Computed values

| formula | case | theory | remark | standard deviation of the thermodynamic transition level ε(+1/0) with respect to the VBM, over sites [eV] | standard deviation of the thermodynamic transition level ε(0/-1) with respect to the VBM, over sites [eV] | standard deviation of the thermodynamic transition level ε(-1/-2) with respect to the VBM, over sites [eV] |
|---|---|---|---|---|---|---|
| non-crystalline Hf$_{33.33}$O$_{66.67}$ | ruthenium substitutional on hafnium (Ru$_\text{Hf}$) | hybrid DFT (HSE06) | this method failed its lab check; a learned potential made the glass | 0.23 | 0.33 | 0.22 |